First-principles data

Sn2SO3 (R-3m) / r²SCAN / unit-cell volume (hexagonal axes): 595.7 Å³ / number of atoms in the cell: 36
δ′-Ti2N (I41/amd) / LDA / unit-cell volume (12 atoms): 144.8 Å³
SrIn₂P₂ (P6₃/mmc, #194) / r²SCAN+rVV10 / unit-cell volume (Z = 2): 260.6 Å³ / volume per atom: 26.06 Å³
CsZrF₅ (P4/mmm, #123) / r²SCAN / unit-cell volume: 153.0 Å³ / number of formula units Z: 1
WMoO₆ (Pm, #6) / rVV10 / unit-cell volume: 102.9 Å³ / number of formula units Z: 1 / volume per atom: 12.87 Å³
Cd₂Zn (P3̄m1, #164) / r²SCAN+rVV10 / unit-cell volume: 57.27 Å³ / number of atoms in the cell: 3
ordered Cd₀.₅Zn₀.₅Se (P4̄m2, #115) / AM05 / unit-cell volume: 104.3 Å³ / number of atoms in the cell: 4
Cs₂Hf₂O₅ (Fddd, #70) / PBE / unit-cell volume (72 atoms): 1561 Å³
MgNb2O6 (P-31m) / r²SCAN+rVV10 / unit-cell volume: 105.1 Å³ / number of atoms in the cell: 9
HfZrS4 (Cm) / r²SCAN+D3(BJ) / unit-cell volume: 544.9 Å³ / number of atoms in the cell: 24 / volume per atom: 22.71 Å³
ZrTaB2 (P4/mmm) / PW91 / unit-cell volume: 52.93 Å³ / number of atoms in the cell: 4
SrZnSi (P6̄m2, #187) / optPBE-vdW / unit-cell volume: 73.46 Å³ / number of atoms in the cell: 3
LaCoO₃ (C2/c, #15) / r²SCAN+U / unit-cell volume: 223.2 Å³ / number of atoms in the cell: 20
TaNbCN (Imm2, #44) / LDA / unit-cell volume: 86.14 Å³ / number of formula units Z: 2
Li₂CdSnGe₂ (R3m, #160) / PET-OMAD-S (machine-learned potential) / unit-cell volume (hexagonal axes, Z = 3): 375.1 Å³ / volume per atom: 20.84 Å³
O3-type NaCrS2 (R-3m) / PW91 / unit-cell volume (hexagonal axes, 12 atoms): 216.7 Å³
CFN (Pmmn, #59) / HSE06+D3 / unit-cell volume (6 atoms): 108.2 Å³
Nb₅Ga₃Al₁₈ (Cmmm, #65) / r²SCAN / unit-cell volume: 821.1 Å³ / number of formula units Z: 2
Pd₅Te₃ (C2, #5) / r²SCAN+rVV10 / unit-cell volume (Z = 4): 655.0 Å³
Ti₂Pt₂Au₂InAl (P4̄m2, #115) / r²SCAN / unit-cell volume: 132.8 Å³ / number of formula units Z: 1
BaLa₂Zn₃ (P4/mmm, #123) / N12 / unit-cell volume (6 atoms): 167.9 Å³
Zr₂P₂O (C2/m, #12) / SG4 / unit-cell volume: 359.4 Å³ / number of atoms in the cell: 20 / volume per atom: 17.97 Å³
GaAl₄Sb₂As₃ (I4̄m2, #119) / HSE06 / unit-cell volume: 504.8 Å³ / number of formula units Z: 2
CaLa₂O₄ (Fd3̄m, #227) / r²SCAN / unit-cell volume (56 atoms): 1043 Å³ / volume per atom: 18.63 Å³